Computed values

formula & space group & method & result \\
\hline
InGa2PSb2 & Cm & HSE06 & conventional cell volume 330.7 Å³; number of atoms in the cell 12 \\
NdMg2Ru & Cmcm & r²SCAN & conventional cell volume (16 atoms) 355.8 Å³ \\